Computed values

With r2SCAN+U, we obtain for Co3ZrO5 [P21/m] a net moment of 0.00 μB/atom.

Calculations on Ba2NiN2 [I4/mmm] with r2SCAN yield a net moment of 0.00 μB/atom.

Calculations on InTiF4 [Cmcm] with r2SCAN+U (remark: the magnetic order is undecided) yield a net moment of 0.17 μB/atom.

Calculations on V3S2 [I4/mmm] with r2SCAN+rVV10 yield a net moment of 0.00 μB/atom.

Calculations on GdRu4B4 [I41/acd] with r2SCAN yield a net moment of 0.00 μB/atom.

Calculations on Ca5Cu4AuN5 [P42/m] with r2SCAN yield a net moment of 0.00 μB/atom.

Calculations on Zn3Al2S6 [Cm] with r2SCAN yield a net moment of 0.00 μB/atom.

With r2SCAN, we obtain for GaTi3N4 [R-3m] a net moment of 0.00 μB/atom.

Calculations on ZrTaFe2 [P4/mmm] with LDA (VWN) yield a net moment of 0.24 μB/atom.

With r2SCAN+rVV10, we obtain for sodium tetrafluoroantimonate [P21/c] a net moment of 0.00 μB/atom.

Calculations on KZr2CO2 [P-3m1] with r2SCAN yield a net moment of 0.00 μB/atom.

Calculations on Na2PdNiO4 [P2/m] (uud state) with mBEEF yield a net moment of 0.08 μB/atom.

Calculations on CsHgNiF6 [Imma] with r2SCAN+U yield a net moment of 0.00 μB/atom.

With r2SCAN, we obtain for Fe2Ni3Al [Cmmm] a net moment of 1.24 μB/atom.

Calculations on Sr4Sn11IrO16 [P1] with r2SCAN (remark: the magnetic order is undecided) yield a net moment of 0.03 μB/atom.

Calculations on Ca2ZnPtO6 [P21/c] with r2SCAN yield a net moment of 0.20 μB/atom.

Calculations on Ca7MgMo8O32 [I-4] with r2SCANh yield a net moment of 0.00 μB/atom.

Calculations on C4H6N14Ni [P-1] with r2SCAN+rVV10 yield a net moment of 0.08 μB/atom.

Calculations on CoGe(BO3)2 [R-3] with r2SCAN+U yield a net moment of 0.30 μB/atom.

Calculations on LiTl3Mo2O8 [P63mc] with HSE06 yield a net moment of 0.00 μB/atom.

Calculations on Sr2MgRuO6 [C2/m] with r2SCAN yield a net moment of 0.20 μB/atom.

With r2SCAN, we obtain for Ba5Ga4 [C2/m] a net moment of 0.07 μB/atom.

With r2SCAN, we obtain for Ca3MnO4 [R-3m] a net moment of 0.00 μB/atom.

Calculations on FePdAu [I4mm] with r2SCAN yield a net moment of 1.17 μB/atom.

With optB86b-vdW, we obtain for NbMnIrNi [Pmmm] a net moment of 0.61 μB/atom.

With HSE06, we obtain for CdZn(NH2)F3 [P21] a net moment of 0.00 μB/atom.

Calculations on HfAg3 [P4/nmm] with r2SCAN yield a net moment of 0.00 μB/atom.

With r2SCAN+U, we obtain for FeTaO4 [Cmmm] a net moment of 0.00 μB/atom.

With r2SCAN, we obtain for Sm2Ni2In [Cmmm] (remark: 4f moments left out) a net moment of 0.00 μB/atom.

With revTPSS, we obtain for B2 TiCo [Pm-3m] a net moment of 0.45 μB/atom.

Calculations on Ca6MoO8 [Fm-3m] with r2SCAN yield a net moment of 0.00 μB/atom.

Calculations on Ba3Sr3Ca [P63/m] with r2SCAN yield a net moment of 0.01 μB/atom.